Crystal	Space group	Method	Remark	Result
tetragonal NiRu$_2$Pt$_2$	I4/mmm, #139	r²SCAN	-	total spin moment 1.34 μB/formula unit
rhombohedral Sr$_2$NiAl$_6$O$_{12}$	R$\bar{3}$, #148	r²SCAN	another spin order may be lower	net magnetic moment 2.00 μB per formula unit
rhombohedral RbBa$_3$Ir$_6$O$_{19}$	R3, #146	r²SCAN	-	net magnetic moment per f.u. 0.00 μB
orthorhombic Lu$_2$NiO$_5$	Cmcm, #63	r2SCAN+U	-	net magnetic moment 0.00 μB/formula unit
Mn3Ni20P6	Fm-3m	r²SCAN	-	magnetic moment 14.67 μB per formula unit
orthorhombic Ca$_2$VO$_3$	Immm, #71	r2SCAN+U	-	total spin moment per formula unit 0.00 μB
hexagonal Hf$_9$Re$_4$Se	P6$_3$/mmc, #194	r²SCAN	-	net magnetisation 0.00 μB per formula unit
TiPtAg	P2/m	r2SCAN-L	another spin order may be lower	magnetic moment per formula unit 1.01 μB
cubic PbRuO$_3$	Pm$\bar{3}$m, #221	r²SCAN	another spin order may be lower	magnetic moment per formula unit 2.13 μB
FeTe4	Cmcm	r2SCAN+rVV10	-	net moment per formula unit 2.34 μB
triclinic BiIn$_{24}$Al$_7$N$_{32}$	P1, #1	r2SCANh	-	magnetic moment 0.00 μB per formula unit
alpha-Cr$_2$O$_3$	-	r2SCAN+rVV10	in its own antiferromagnetic order	total spin moment 0.00 μB/formula unit
monoclinic Ti$_2$IrO$_6$	P2$_1$/c, #14	SCAN	-	net magnetic moment 0.00 μB per formula unit
monoclinic MnRu$_2$	C2/m, #12	r²SCAN	-	net magnetic moment 0.00 μB/formula unit
CaCuPt2O6	Cmmm	r²SCAN	-	magnetic moment per formula unit 0.00 μB
monoclinic Au$_5$BrCl$_4$	C2/m, #12	r2SCAN+D4	-	total spin moment 0.00 μB/formula unit